1. AcLiP$_{4}$O$_{12}$ [C2/c, No. 15]: r2SCAN meta-GGA principal component of the electric field gradient at the lithium site -0.051 ×10²¹ V/m², electric field gradient asymmetry η at the lithium nucleus 0.68, Li quadrupolar coupling constant C$_{Q}$ (absolute value) 0.050 MHz, maximum lithium nuclear quadrupole resonance (NQR) frequency 0.027 MHz, principal component of the electric field gradient at the actinium site -15.6 ×10²¹ V/m², electric field gradient asymmetry η at the actinium nucleus 0.10
2. Ga$_{3}$AuCa$_{3}$Ge$_{2}$ [P$\bar{6}$2m, No. 189]: r2SCAN meta-GGA principal component of the electric field gradient at the calcium site -0.86 ×10²¹ V/m², electric field gradient asymmetry η at the calcium nucleus 0.56, Ca quadrupolar coupling constant C$_{Q}$ (absolute value) 0.846 MHz, maximum calcium nuclear quadrupole resonance (NQR) frequency 0.175 MHz, principal component of the electric field gradient at the gallium site -4.60 ×10²¹ V/m², electric field gradient asymmetry η at the gallium nucleus 0.16
3. LaCuZnGe2 [I-4m2]: r2SCAN meta-GGA principal component of the electric field gradient at the germanium site 9.30 ×10²¹ V/m², electric field gradient asymmetry η at the germanium nucleus 0.37, Ge quadrupolar coupling constant C$_{Q}$ (absolute value) 44.1 MHz, maximum germanium nuclear quadrupole resonance (NQR) frequency 7.26 MHz
4. ZnRhZrSc [P4mm, No. 99]: r2SCAN meta-GGA principal component of the electric field gradient at the scandium site -0.54 ×10²¹ V/m², electric field gradient asymmetry η at the scandium nucleus 0.00, Sc quadrupolar coupling constant C$_{Q}$ (absolute value) 2.89 MHz, maximum scandium nuclear quadrupole resonance (NQR) frequency 0.619 MHz, principal component of the electric field gradient at the zirconium site 1.12 ×10²¹ V/m², electric field gradient asymmetry η at the zirconium nucleus 0.00
5. IrLaCaSr$_{2}$ [P4/mmm, No. 123]: r2SCAN meta-GGA principal component of the electric field gradient at the strontium site -8.68 ×10²¹ V/m², electric field gradient asymmetry η at the strontium nucleus 0.07, Sr quadrupolar coupling constant C$_{Q}$ (absolute value) 64.0 MHz, maximum strontium nuclear quadrupole resonance (NQR) frequency 10.7 MHz, principal component of the electric field gradient at the calcium site 0.65 ×10²¹ V/m², electric field gradient asymmetry η at the calcium nucleus 0.00
6. CaSeO4 [I41/a]: r2SCAN meta-GGA principal component of the electric field gradient at the oxygen site 18.0 ×10²¹ V/m², electric field gradient asymmetry η at the oxygen nucleus 0.15, O quadrupolar coupling constant C$_{Q}$ (absolute value) 11.2 MHz, maximum oxygen nuclear quadrupole resonance (NQR) frequency 3.34 MHz
7. Sc$_{3}$Ni$_{2}$B$_{2}$N$_{3}$ [I4/mmm, No. 139]: r2SCAN meta-GGA principal component of the electric field gradient at the nickel site 2.35 ×10²¹ V/m², electric field gradient asymmetry η at the nickel nucleus 0.00, Ni quadrupolar coupling constant C$_{Q}$ (absolute value) 9.19 MHz, maximum nickel nuclear quadrupole resonance (NQR) frequency 4.60 MHz, principal component of the electric field gradient at the boron site -1.55 ×10²¹ V/m², electric field gradient asymmetry η at the boron nucleus 0.00
8. Ca3YHf2As6 [C2/m]: r2SCAN meta-GGA principal component of the electric field gradient at the yttrium site -0.79 ×10²¹ V/m², electric field gradient asymmetry η at the yttrium nucleus 0.02, principal component of the electric field gradient at the hafnium site -2.94 ×10²¹ V/m², electric field gradient asymmetry η at the hafnium nucleus 0.02, Hf quadrupolar coupling constant C$_{Q}$ (absolute value) 240 MHz, maximum hafnium nuclear quadrupole resonance (NQR) frequency 51.4 MHz
9. Ga$_{5}$Pd$_{4}$Ca$_{2}$ [Fmmm, No. 69]: r2SCAN meta-GGA principal component of the electric field gradient at the calcium site 3.79 ×10²¹ V/m², electric field gradient asymmetry η at the calcium nucleus 0.13, Ca quadrupolar coupling constant C$_{Q}$ (absolute value) 3.73 MHz, maximum calcium nuclear quadrupole resonance (NQR) frequency 0.799 MHz, principal component of the electric field gradient at the palladium site -2.23 ×10²¹ V/m², electric field gradient asymmetry η at the palladium nucleus 0.99
10. CaB$_{4}$O$_{6}$F$_{2}$ [P$\bar{1}$, No. 2]: r2SCAN meta-GGA principal component of the electric field gradient at the calcium site -1.14 ×10²¹ V/m², electric field gradient asymmetry η at the calcium nucleus 0.77, Ca quadrupolar coupling constant C$_{Q}$ (absolute value) 1.13 MHz, maximum calcium nuclear quadrupole resonance (NQR) frequency 0.226 MHz
11. Mo$_{2}$GaInO$_{8}$ [P$\bar{3}$m1, No. 164]: r²SCAN+U principal component of the electric field gradient at the indium site -4.68 ×10²¹ V/m², electric field gradient asymmetry η at the indium nucleus 0.00, In quadrupolar coupling constant C$_{Q}$ (absolute value) 87.3 MHz, maximum indium nuclear quadrupole resonance (NQR) frequency 14.6 MHz, principal component of the electric field gradient at the gallium site -0.36 ×10²¹ V/m², electric field gradient asymmetry η at the gallium nucleus 0.00
12. KMnC$_{3}$N$_{3}$ [P2$_{1}$/c, No. 14]: r2SCAN meta-GGA principal component of the electric field gradient at the potassium site -0.76 ×10²¹ V/m², electric field gradient asymmetry η at the potassium nucleus 0.54, K quadrupolar coupling constant C$_{Q}$ (absolute value) 1.11 MHz, maximum potassium nuclear quadrupole resonance (NQR) frequency 0.583 MHz